Simulation summary

Zn$_{5}$Be$_{3}$Te$_{8}$ (#81) was studied in r2SCAN with the gap of HSE06, with independent particles, where its film's extinction coefficient k at 633 nm equals 0.00 and its film's refractive index n at 633 nm equals 2.85.